Simulation summary

crystal  symmetry  method  result
bismuth magnesium cobalt oxide (Bi2MgCoO6)  No. 14  r2SCAN+U  conventional cell volume (20 atoms) 227.0 Å³
hcp Fe  P63/mmc  PET-MAD-S 1.6 (machine-learned potential)  conventional cell volume 19.67 Å³; number of atoms in the cell 2
zincite (zinc oxide)  -  PBE+D3(BJ)  conventional cell volume (4 atoms) 48.79 Å³
SnSi3O8  No. 5  PBEsol  conventional cell volume 375.0 Å³; number of formula units Z 2